Simulation summary

Calculations on holes in Cs2Al2O(AsO4)2 (space group P-1) with r²SCAN + SOC (remark: The holes are so heavy that they may hop rather than move in bands, which the calculation assumes) yield a S (900 K, doping 1e+18 cm⁻³) of 877 μV/K, a S (900 K, doping 1e+19 cm⁻³) of 678 μV/K, a S (900 K, doping 1e+20 cm⁻³) of 480 μV/K and a S (900 K, doping 1e+21 cm⁻³) of 282 μV/K.
With r²SCAN + SOC, we obtain for electrons in Sr4Ta2O9 (space group P63/m) a S (900 K, doping 1e+18 cm⁻³) of -696 μV/K, a S (900 K, doping 1e+19 cm⁻³) of -498 μV/K, a S (900 K, doping 1e+20 cm⁻³) of -303 μV/K and a S (900 K, doping 1e+21 cm⁻³) of -125 μV/K.
With r²SCAN + SOC, we obtain for holes in YPSe4 (space group P-1) a S (900 K, doping 1e+18 cm⁻³) of 742 μV/K, a S (900 K, doping 1e+19 cm⁻³) of 549 μV/K, a S (900 K, doping 1e+20 cm⁻³) of 351 μV/K and a S (900 K, doping 1e+21 cm⁻³) of 156 μV/K.
With r²SCAN + SOC, we obtain for p-type conduction in CuMg2AlSe4 (space group I-42m) a S (900 K, doping 1e+18 cm⁻³) of 864 μV/K, a S (900 K, doping 1e+19 cm⁻³) of 666 μV/K, a S (900 K, doping 1e+20 cm⁻³) of 468 μV/K and a S (900 K, doping 1e+21 cm⁻³) of 272 μV/K.
With HSE06 + SOC, we obtain for negative charge carriers (e⁻) in indium(II) telluride (space group R-3m) a S (900 K, doping 1e+18 cm⁻³) of -525 μV/K, a S (900 K, doping 1e+19 cm⁻³) of -379 μV/K, a S (900 K, doping 1e+20 cm⁻³) of -192 μV/K and a S (900 K, doping 1e+21 cm⁻³) of -63 μV/K.
Calculations on holes in KCuZrSe3 (space group Cmcm) with HSE06 + SOC yield a S (900 K, doping 1e+18 cm⁻³) of 465 μV/K, a S (900 K, doping 1e+19 cm⁻³) of 393 μV/K, a S (900 K, doping 1e+20 cm⁻³) of 204 μV/K and a S (900 K, doping 1e+21 cm⁻³) of 74 μV/K.
Calculations on p-type conduction in strontium metaniobate (space group C2/m) with r²SCAN + SOC yield a S (900 K, doping 1e+18 cm⁻³) of 865 μV/K, a S (900 K, doping 1e+19 cm⁻³) of 667 μV/K, a S (900 K, doping 1e+20 cm⁻³) of 469 μV/K and a S (900 K, doping 1e+21 cm⁻³) of 273 μV/K.
Calculations on holes in SrAl2S4 (space group Fddd) with r²SCAN + SOC yield a S (900 K, doping 1e+18 cm⁻³) of 733 μV/K, a S (900 K, doping 1e+19 cm⁻³) of 534 μV/K, a S (900 K, doping 1e+20 cm⁻³) of 336 μV/K and a S (900 K, doping 1e+21 cm⁻³) of 141 μV/K.